DFT results

Task: estimate the r2SCAN result for Mn5RuV4 (P4/mmm).
Answer: unscreened intraband plasma energy 3.57 eV, smallest principal value of unscreened ħω_p 2.93 eV, lowest plasmon frequency 15.32 eV, solar absorptance αs (opaque) 45 %, visible light transmittance of a 10 nm film 19 % and hyperbolic spectral bandwidth Δ(ħω) 0.00 eV

Q: What does r2SCAN give for AuCuY (Cmcm)?
A: The unscreened intraband plasma energy is 4.41 eV, the smallest principal value of unscreened ħω_p is 3.73 eV, the lowest plasmon frequency is 11.40 eV, the plasmonic FOM (−Re ε/Im ε) at 633 nm is 0.04, the solar absorptance αs (opaque) is 43 % and the visible light transmittance of a 10 nm film is 32 %.